DFT results

Compound  Symmetry  expt.  Functional  Result
Y3GaS  Cmcm  -  r²SCAN+rVV10  relative change in magnetic moment per unit volumetric strain, (dM/M)/(dV/V) 1.93; inverse volume compressibility 72.4 GPa
CrPd6In  P4/mmm  -  r²SCAN  relative change in magnetic moment per unit volumetric strain, (dM/M)/(dV/V) 0.68; inverse volume compressibility 163 GPa
ZrNbMn4  C2/m  -  r²SCAN  relative change in magnetic moment per unit volumetric strain, (dM/M)/(dV/V) 1.57; inverse volume compressibility 91.5 GPa
SrCa3Ru2O8  Iba2  -  r²SCAN  relative change in magnetic moment per unit volumetric strain, (dM/M)/(dV/V) 0.05; inverse volume compressibility 154 GPa
Ti3NiRu2  P4/mmm  -  r²SCAN  relative change in magnetic moment per unit volumetric strain, (dM/M)/(dV/V) 1.79; inverse volume compressibility 204 GPa
Cr4ZnGaN2  P-6m2  -  r²SCAN  relative change in magnetic moment per unit volumetric strain, (dM/M)/(dV/V) 0.98; inverse volume compressibility 140 GPa
YSc2Ni  Pnma  -  r²SCAN  relative change in magnetic moment per unit volumetric strain, (dM/M)/(dV/V) 0.47; inverse volume compressibility 62.9 GPa
Sc4FeTe  C2/c  -  r²SCAN  relative change in magnetic moment per unit volumetric strain, (dM/M)/(dV/V) 0.15; inverse volume compressibility 59.4 GPa
Ni  Fm-3m  bulk modulus 188 GPa (fcc, 0 K)  r²SCAN  relative change in magnetic moment per unit volumetric strain, (dM/M)/(dV/V) 0.74; inverse volume compressibility 219 GPa
Co3Ni  C2/m  -  r²SCAN  relative change in magnetic moment per unit volumetric strain, (dM/M)/(dV/V) 0.51; inverse volume compressibility 216 GPa
NbFe4B2  Cmmm  -  r²SCAN  relative change in magnetic moment per unit volumetric strain, (dM/M)/(dV/V) 0.91
Ti2MnCoPt2Ga2  P-4m2  -  r²SCAN  relative change in magnetic moment per unit volumetric strain, (dM/M)/(dV/V) 0.84; inverse volume compressibility 159 GPa
AgMnO3  Im-3  -  r²SCAN+U  relative change in magnetic moment per unit volumetric strain, (dM/M)/(dV/V) 0.59; inverse volume compressibility 193 GPa
MnCu5Zn6  Immm  -  r²SCAN  relative change in magnetic moment per unit volumetric strain, (dM/M)/(dV/V) 0.42; inverse volume compressibility 125 GPa
CuCo3S8  R-3  -  r²SCAN  relative change in magnetic moment per unit volumetric strain, (dM/M)/(dV/V) 1.87; inverse volume compressibility 108 GPa
Ti2VPt  P4_2/mmc  -  r²SCAN  relative change in magnetic moment per unit volumetric strain, (dM/M)/(dV/V) 17.1; inverse volume compressibility 162 GPa
Sc10Bi3Te3  P-62m  -  r²SCAN  relative change in magnetic moment per unit volumetric strain, (dM/M)/(dV/V) 1.14; inverse volume compressibility 72.2 GPa
Ca11Re4O24  I41  -  r²SCAN  relative change in magnetic moment per unit volumetric strain, (dM/M)/(dV/V) 0.12; inverse volume compressibility 92.0 GPa
La2MgAg  P4/mmm  -  r²SCAN  relative change in magnetic moment per unit volumetric strain, (dM/M)/(dV/V) -1.09; inverse volume compressibility 41.9 GPa
La6PtSn2  P-62m  -  r²SCAN  relative change in magnetic moment per unit volumetric strain, (dM/M)/(dV/V) 1.67; inverse volume compressibility 48.3 GPa
WCoRu2  P4/mmm  -  r²SCAN  relative change in magnetic moment per unit volumetric strain, (dM/M)/(dV/V) 12.5; inverse volume compressibility 263 GPa